compound	symmetry	case	functional	result
ZrTeSeS	P21/m	at 300 kelvin	r2SCAN+rVV10	median speed (heat carriers along the best direction) 1.9 km/s; median lifetime (heat carriers along the best direction) 16 ps
VK3S2Se2	Cmm2	-	LDA	computed smallest direct gap 1.773 eV
TaMo3	P4/nmm	-	r2SCAN	plasma frequency 6.46 eV; rms Fermi velocity 8.36 ×10⁵ m/s; resistivity times mean free path 10.4 ×10⁻¹⁶ Ω m²; lowest plasma frequency 6.01 eV; highest plasma frequency 6.67 eV; resistivity times mean free path along best axis 9.82 ×10⁻¹⁶ Ω m²
TaGaSr2O6	I4/m	-	r2SCAN	mean electron mass 1.60 m_e
La3CoSn	Pm-3m	-1.6% biaxial strain in the (111) plane	PBEsol	lowest optical phonon at the zone centre (negative if imaginary) 60.29 cm⁻¹
ZrGeTe3Se	Cmc21	-	HSE06+SOC	undoped conductivity over relaxation time (600 K) 0.0013 ×10¹⁸ per Ω m s; undoped conductivity over relaxation time (900 K) 0.035 ×10¹⁸ per Ω m s
Hg5S2Se2Te	R3m	-	PET-MAD-S 1.6 (machine-learned potential)	energy of formation -0.21 eV/atom
GaAgBa4	P4/mmm	-	r2SCAN+rVV10	volume 42.9 Å³/atom
AgPbInF6	P42nm	-	HSE06	computed band gap 4.83 eV
TiWN2	P-6m2	-	r2SCAN	density 10.89 g/cm³; cohesive energy 6.71 eV/atom; states at Fermi level 0.15 per eV per atom
Ni6FeCr	P4/mmm	neutral Ni-on-Fe antisite defect, vs. pure elements, 32 atoms/cell	r2SCAN	defect formation energy 0.84 eV
TlPr	Pm-3m	-	r2SCAN	electrons per atom (filled shells, Pr 5d) 2.2; band centre from the Fermi level (filled shells, Pr 5d) -1.67 eV; electrons per atom (filled shells, Tl 6s) 1.4; band centre from the Fermi level (filled shells, Tl 6s) -6.70 eV; electrons per atom (filled shells, Tl 6p) 2.0; band centre from the Fermi level (filled shells, Tl 6p) -1.52 eV